Simulation summary

| Formula | Space group | Method | Remark | Result |
|---|---|---|---|---|
| strontium ferrite | P6$_{3}$/mmc | revPBE+D3 | D3 may have made this false | cell volume (Z = 2) 681.0 Å³ |
| Au$_{3}$Zr | P6$_{3}$/mmc | r2SCAN+SOC | - | cell volume (Z = 2) 146.7 Å³ |
| HgTi$_{2}$ | I4/mmm | HISS | - | cell volume 107.2 Å³; number of formula units Z 2 |
| ZnAu$_{6}$Ni | P4/mmm | r²SCAN | - | cell volume (Z = 1) 129.8 Å³ |
| Ta$_{3}$TbO$_{9}$ | C2/m | HSE | - | cell volume 715.5 Å³; number of atoms in the cell 52 |
| β-silver aluminum oxide | - | r2SCANh | - | cell volume 202.7 Å³; number of atoms in the cell 16 |
| Rh$_{3}$ScB$_{2}$ | P6/mmm | PET-OMat-S (machine-learned potential) | - | cell volume 76.36 Å³; number of formula units Z 1 |
| BaCa2Bi2 | P-3m1 | HISS | - | cell volume (5 atoms) 204.1 Å³; volume per atom 40.82 Å³ |
| InCaBr$_{6}$ | Fm-3m | r²SCAN | - | cell volume 1352 Å³; number of atoms in the cell 32 |
| Ba2P2O7 | C2/m | MACE-MPA-0 (machine-learned potential) | - | cell volume (Z = 2) 380.8 Å³ |
| ScGe$_{2}$SbTe$_{5}$ | P3m1 | rVV10 | - | cell volume 274.6 Å³; number of formula units Z 1 |
| Ag4TeO5 | C2/c | r²SCAN | - | cell volume (Z = 8) 1095 Å³ |
| HfO2 | P42/nmc | r²SCAN | - | cell volume (Z = 2) 66.56 Å³; volume per atom 11.09 Å³ |
| Al$_{2}$AgRu$_{3}$Ti$_{2}$ | P4/mmm | PET-OMAD-S (machine-learned potential) | - | cell volume 113.7 Å³; number of formula units Z 1 |
| RuCoP | Pnma | r2SCAN+rVV10 | - | cell volume 149.9 Å³; number of atoms in the cell 12; volume per atom 12.49 Å³ |
| Mg$_{9}$Se$_{8}$I$_{2}$ | R-3m | r2SCAN+rVV10 | - | cell volume (hexagonal axes, Z = 3) 1268 Å³; volume per atom 22.25 Å³ |